DFT results

formula; space group; method; result
Y3Pa3Hf2O16; C222; r2SCAN meta-GGA; "volume of the conventional unit cell 603.8 Å³; number of atoms in the cell 48; volume per atom 12.58 Å³"
CaIrIn4; Pmma, #51; r2SCAN meta-GGA; "cell volume 278.2 Å³; number of formula units Z 2"
KCuIn2Se4; I-42m, #121; MACE-MPA-0 (machine-learned potential); unit cell volume (Z = 2) 490.0 Å³
Cs2HgSe2; Pbam, #55; r²SCAN+rVV10; "volume of the unit cell 399.5 Å³; number of formula units Z 2"